| Compound | Space group | Theory | Result |
|---|---|---|---|
| RuSb | Pnma | vdW-DF2 | volume of the conventional unit cell (8 atoms) 167.8 Å³ |
| wurtzite beryllium selenide | P63mc, no. 186 | r2SCAN | unit cell volume (4 atoms) 68.88 Å³ |
| cubic perovskite barium zirconate | - | r2SCAN | conventional cell volume (Z = 1) 74.26 Å³ |
| CsSnAlF6 | P1 | PBEsol | unit-cell volume (9 atoms) 158.4 Å³ |
| lithium boron nitride (Li3BN2) | C2/m, no. 12 | r2SCAN+rVV10 | unit-cell volume 109.6 Å³; number of formula units Z 2 |
| Pd4Cu | I4/mmm, no. 139 | AM05 | cell volume V 138.0 Å³; number of atoms in the cell 10 |
| Sr18Ni13O42 | P1 | r2SCAN+U | unit cell volume (73 atoms) 926.4 Å³ |
| Sc4SbTeSeS | P2/m | PET-OMAD-S (machine-learned potential) | conventional cell volume 169.8 Å³; number of atoms in the cell 8 |
| Ba4In3GaBi4 | P3m1, no. 156 | PBEsol | unit cell volume 422.4 Å³; number of formula units Z 1 |
| LiYBr4 | P2/m | r2SCAN+D3(BJ) | cell volume (Z = 1) 174.7 Å³; volume per atom 29.11 Å³ |
| YTa2Al4 | I4/mmm, no. 139 | r2SCAN | unit-cell volume 256.8 Å³; number of atoms in the cell 14 |
| Y4Cu2ZnGa | R-3m, no. 166 | r2SCAN | unit cell volume (hexagonal axes) 525.3 Å³; number of atoms in the cell 24 |
| TiTa4 | Fmmm, no. 69 | SevenNet-0 (machine-learned potential) | unit cell volume (Z = 4) 361.2 Å³ |
| IrNiSi | Amm2, no. 38 | PBEsol | conventional cell volume 227.1 Å³; number of formula units Z 6; volume per atom 12.62 Å³ |
| Pd3CuAu2In6 | R-3 | MACE-MPA-0 (machine-learned potential) | volume of the conventional unit cell (hexagonal axes, 36 atoms) 777.2 Å³ |
| NaMnO2 | P-1 | PET-OMat-S (machine-learned potential) | conventional cell volume 45.32 Å³; number of formula units Z 1 |
| CsCl-type ScCd | - | r2SCAN | volume of the conventional unit cell 43.70 Å³; number of atoms in the cell 2 |
| Y3AgAuIn | I4/mmm, no. 139 | HSE06 | unit cell volume 591.3 Å³; number of atoms in the cell 24 |
| Ag6GaSb | P-6m2, no. 187 | PBE | volume of the unit cell 150.4 Å³; number of formula units Z 1; volume per atom 18.80 Å³ |
| SrZnYTaO6 | F-43m, no. 216 | SevenNet-0 (machine-learned potential) | cell volume 513.9 Å³; number of formula units Z 4 |
| Al3P2As | Imm2, no. 44 | r2SCAN | unit cell volume (Z = 2) 254.9 Å³; volume per atom 21.24 Å³ |
| LiEu4InN2 | P-6m2, no. 187 | r2SCAN | volume of the conventional unit cell (Z = 1) 197.9 Å³ |
| Pb2Sn2SeS3 | Cmmm, no. 65 | r2SCAN | cell volume V 420.7 Å³; number of atoms in the cell 16 |
| ordered MgS0.5Se0.5 | Pmc21, no. 26 | PBE | unit cell volume 199.4 Å³; number of atoms in the cell 8 |